RbAs (space group Cmcm, No. 63), constrained to the CsAs lattice
functional: HSE06
theoretical band gap: 0.00 eV

V$_5$O$_{12}$ (space group P2$_1$/c, No. 14)
functional: r2SCAN+U
crystal density: 2.97 g/cm3
formation energy ΔE$_{cp}$ relative to the most competing phases: 28 meV per atom